Calculated properties

* SmPtGeBr7 in Cmc21: r²SCAN+rVV10 cell volume V (Z = 4) 1194 Å³, volume per atom 29.84 Å³
* rhombohedral Co3SeSi2S in R3m, no. 160: PBE volume of the unit cell (hexagonal axes) 279.9 Å³, number of atoms in the cell 21
* hexagonal LaSiAl in P6_3/mmc, no. 194: r²SCAN cell volume V (Z = 2) 138.7 Å³
* trigonal Li4Fe4S4Te3Se in P3m1, no. 156: PBE conventional cell volume 316.7 Å³, number of formula units Z 1